Calculated properties

At the DFT-r2SCAN level, Ir7RhNi2 [P3m1] (+3% uniaxial strain along [0001]) shows a uniaxial stress σ (positive in tension) of 11.02 GPa.